| formula | space group | functional | result |
|---|---|---|---|
| tetragonal FeGa2Se4 | P-42m, #111 | DFT-r2SCAN | volume of the conventional unit cell 169.7 Å³; number of formula units Z 1; volume per atom 24.24 Å³ |
| rhombohedral PdAg4Cd2In | R-3m, #166 | BLYP | unit cell volume (hexagonal axes) 491.9 Å³; number of formula units Z 3; volume per atom 20.50 Å³ |
| tetragonal MgZnO2 | P4/mmm, #123 | DFT-r2SCAN | conventional cell volume 38.14 Å³; number of formula units Z 1; volume per atom 9.535 Å³ |
| monoclinic ZrAsSe | C2/m, #12 | DFT-PBEsol | volume of the unit cell 238.5 Å³; number of atoms in the cell 12 |